Simulation summary

formula, symmetry, case, method, remark, result
Mn-Ir-Pt compound MnIrPt6, I4/mmm, +2.4% (001) biaxial strain, MS0, -, density of states within about 0.4 eV of the Fermi level 1.025 states/eV per atom; largest spin moment on one atom 4.183 μB
Ca-Ta-Pd compound CaTaPd6, P4/mmm, -, r²SCAN+SOC, doubtful, density of states within about 0.4 eV of the Fermi level 0.255 states/eV per atom
Y4CNO2, I4/mmm, "neutral point defect V(Y) (next to 1 C, 1 N and 4 O), calculated in a cell of 32 atoms", DFT (LDA), -, density of states within about 0.4 eV of the Fermi level 0.131 states/eV per atom
Co3Si4 (cobalt silicide), C2/m, -, DFT-PBEsol, -, density of states within about 0.4 eV of the Fermi level 0.748 states/eV per atom
B2 TcV, -, -, DFT-PBEsol, -, density of states within about 0.4 eV of the Fermi level 0.561 states/eV per atom
ordered Sr0.5Ca0.5IrSi, P4mm, -, optB86b-vdW, -, density of states within about 0.4 eV of the Fermi level 0.474 states/eV per atom
Ca-Au-In compound CaAu2In, P63/mmc, -, BEEF-vdW, -, density of states within about 0.4 eV of the Fermi level 0.432 states/eV per atom
TaRhCoZn, F-43m, "neutral Ta-on-Co antisite, 32-atom cell", DFT-r2SCAN, doubtful, density of states within about 0.4 eV of the Fermi level 0.405 states/eV per atom; spin polarisation near the Fermi level 18.08 %; net spin moment of the cell 9.426 μB; largest spin moment on one atom 1.452 μB
ordered Sr2InZn3Sn1.5Ge2.5, Fmm2, -0.75% (001) biaxial strain, r²SCAN+rVV10, doubtful, density of states within about 0.4 eV of the Fermi level 0.164 states/eV per atom
Fe2CoNiGe8 (iron cobalt nickel germanide), Immm, +1.6% (010) biaxial strain, DFT (LDA), -, density of states within about 0.4 eV of the Fermi level 0.431 states/eV per atom; spin polarisation near the Fermi level 14.39 %; largest spin moment on one atom 0.567 μB
Mo-Pt compound MoPt3, Pmmm, "point defect Ni(Pt) (next to 4 Mo and 8 Pt), 8.33% Ni doping", r²SCAN+rVV10+SOC, -, density of states within about 0.4 eV of the Fermi level 0.789 states/eV per atom
Sc-Rh-Co-Zn compound Sc4Rh2CoZn, R-3m, "point defect Ti(Sc) (next to 1 Co, 4 Rh, 6 Sc and 3 Zn), substitution level 1/16", DFT-HSE06, -, density of states within about 0.4 eV of the Fermi level 0.378 states/eV per atom
Pt3Se2S6, P1, -, DFT-r2SCAN, -, density of states within about 0.4 eV of the Fermi level 0.431 states/eV per atom; highest zone-centre vibration of the computed cell 402.8 cm⁻¹
Co-Au-Ag-Sn compound CoAuAg4Sn6, P-3m1, using the CoAuCu4Sn6 cell parameters, DFT-r2SCAN, -, density of states within about 0.4 eV of the Fermi level 0.375 states/eV per atom
La-Rh-Sn compound LaRhSn5, P4/mmm, "neutral point defect Rh(La), calculated in a cell of 28 atoms", SOGGA, -, density of states within about 0.4 eV of the Fermi level 0.458 states/eV per atom
Ru-Rh-Pt-Al compound RuRhPt4Al6, I4/mmm, -, SCAN, -, density of states within about 0.4 eV of the Fermi level 0.291 states/eV per atom
rock-salt InSb, Fm-3m, -, vdW-DF-cx, -, density of states within about 0.4 eV of the Fermi level 0.607 states/eV per atom
Mn-Fe-Pt-Pd compound MnFe4Pt3Pd4, Pmmm, -, WC, not the ground state, density of states within about 0.4 eV of the Fermi level 0.924 states/eV per atom; spin polarisation near the Fermi level -48.92 %; largest spin moment on one atom 3.700 μB
La-Ru-Pt compound La7RuPt4, Cm, -, r²SCAN+D3(BJ), -, density of states within about 0.4 eV of the Fermi level 0.718 states/eV per atom
Li-Pd-Cu compound LiPd2Cu9, P-3m1, -, DFT-PBEsol, -, density of states within about 0.4 eV of the Fermi level 0.321 states/eV per atom; shear modulus (Hill average) 54.03 GPa; Young's modulus (Hill average) 144.9 GPa; highest zone-centre vibration of the computed cell 414.3 cm⁻¹; energy of mixing from PdCu3 and LiCu3 in the Pm-3m structure -10.79 meV/atom; Poisson's ratio (Hill average) 0.341
Ti4Ru2NiAl9, P4mm, "Hf substituting for Ti (site 4 of 4), 1 in 8", DFT-PBEsol, -, density of states within about 0.4 eV of the Fermi level 0.666 states/eV per atom
AlGa2N2As, Pm, -, DFT (LDA), -, density of states within about 0.4 eV of the Fermi level 0.081 states/eV per atom
HgSb2 (mercury antimonide), P-3m1, -, DFT-PBEsol, -, density of states within about 0.4 eV of the Fermi level 0.375 states/eV per atom
La-Fe-Al compound LaFeAl4, Pmma, -, vdW-DF, -, density of states within about 0.4 eV of the Fermi level 0.591 states/eV per atom
ordered SrZnGe0.5Sn0.5, P-6m2, -, DFT-r2SCAN, -, density of states within about 0.4 eV of the Fermi level 0.257 states/eV per atom
Ni-Ag-Al compound NiAg2Al3, P-6m2, "neutral point defect Al(i), calculated in a cell of 24 atoms", DFT (LDA), -, density of states within about 0.4 eV of the Fermi level 0.337 states/eV per atom
ordered NbSi0.5Ge0.5Se, P-4m2, -, optB88-vdW, -, density of states within about 0.4 eV of the Fermi level 0.466 states/eV per atom
MoPd4, I4/m, -, r²SCAN+D3(BJ), -, density of states within about 0.4 eV of the Fermi level 0.729 states/eV per atom
H-phase AlTi2N, -, "point defect Pb(Ti), 2.78% Pb doping", DFT-HSE06, -, density of states within about 0.4 eV of the Fermi level 0.315 states/eV per atom
Zn2HgSeTe2, C222, -, DFT (LDA), -, density of states within about 0.4 eV of the Fermi level 0.056 states/eV per atom
Cu9In2Ge (copper indium germanide), I4/mmm, "I4/mmm-type order, 67% pairs of dissimilar atoms", DFT-HSE06, doubtful, density of states within about 0.4 eV of the Fermi level 0.214 states/eV per atom
Pt-In compound PtIn6, P4/mmm, -, HSE03, -, density of states within about 0.4 eV of the Fermi level 0.430 states/eV per atom